Within r2SCAN, SrHCl [P4/nmm] is found to have a total spin moment of 0.00 μB per formula unit.
Rb2NaZrCl6 [Fm-3m, #225] was studied in r²SCAN+rVV10, where its total spin moment equals 1.0 μB/formula unit.
La4Ge2Bi [I-42d, #122] was studied in r²SCAN+rVV10 (remark: the magnetic order is undecided), where its total magnetic moment per formula unit equals 0.58 μB.
Within PBEsol+U, Gd2In [P63/mmc] is found to have a magnetic moment per formula unit of 15.23 μB.
Within r2SCAN, NiAs-type CuSn [P63/mmc] is found to have a magnetic moment of 0.00 μB per formula unit.
Within r2SCAN, K2CoCuH6 [I4/mmm, #139] is found to have a M_tot of 0.00 μB per formula unit.
EuGdN2 [P4/nmm, #129] was studied in r2SCAN, where its net moment per formula unit equals 0.00 μB.
GdIr3B2 [P6/mmm, #191] was studied in r2SCAN (remark: the magnetic order is undecided), where its magnetic moment equals 0.00 μB per formula unit.
FeB [I41/amd] was studied in r2SCAN, where its magnetic moment equals 2.13 μB per formula unit.
Within r2SCAN, ThMgCo4 [P6_3mc, #186] is found to have a total spin moment of 5.4 μB per formula unit.
Cs2FeBrF6 [I4/mmm, #139] was studied in rMS-RPBEl (remark: another spin order may be lower), where its total magnetic moment equals 3.0 μB/formula unit.
Within HSE06, SrZn3Te4 [I-42m] is found to have a net moment of 0.00 μB/formula unit.
VCr2Rh9 [P-3m1, #164] was studied in r2SCAN (remark: another spin order may be lower), where its net magnetic moment equals 3.39 μB per formula unit.
Within r²SCAN+rVV10, AuSbS [Pnma, #62] is found to have a net magnetic moment of 0.00 μB per formula unit.
Within HSE06, YCuMg2W4O16 [P2/c] is found to have a magnetic moment of 0.00 μB per formula unit.
LiTbSe2 [R-3m, #166] was studied in HISS (remark: other calculations of this phase find no net moment), where its magnetic moment per formula unit equals 6.0 μB.
Within r2SCAN, PrMg3Te4 [P3m1, #156] (remark: 4f moments left out) is found to have a net moment per formula unit of 0.00 μB.
ReNi9Ga2 [P4/mmm, #123] was studied in r2SCAN (remark: the magnetic order is undecided), where its net magnetic moment equals 0.74 μB/formula unit.
Zr3Se5 [Cmc2_1, #36] was studied in r²SCAN+rVV10, where its M_tot equals 0.00 μB per formula unit.
Within r2SCAN, cubic Laves phase HfNi2 is found to have a net magnetic moment of 0.00 μB per formula unit.
rhombohedral Sb2Te3 [R-3m, #166] was studied in r²SCAN+rVV10, where its magnetic moment equals 0.00 μB per formula unit.
Sc2AsS [R-3m] was studied in r2SCAN, where its net magnetic moment equals 0.00 μB/formula unit.
Co2GeO4 [Fd-3m] was studied in r²SCAN+U, where its total spin moment per formula unit equals 0.00 μB.
Within r²SCAN+rVV10, Tl2C2O4 [P2_1/c, #14] is found to have a magnetic moment of 0.00 μB per formula unit.